rutile GeO$_2$ (space group No. 136), (N$_{O}$ + H$_{i}$) complex | PBE0 (remark: N_O–H_i(+6) can rearrange into a lower defect; N_O–H_i(+6) may not be converged; the host may rearrange around N_O–H_i(+6)) | metastable ε(6+/5+) − E$_v$: 0.52 eV
Nb$_3$V$_8$In (space group No. 156) | r2SCAN meta-GGA | shortest V–V distance: 2.48 Å | nearest-neighbour Nb–V distance: 2.91 Å | nearest-neighbour V–In distance: 2.97 Å